DFT results

ordered Mg0.25Zn0.75Se (#215) by rev-vdW-DF2 => unit cell volume 195.2 Å³, number of atoms in the cell 8, volume per atom 24.40 Å³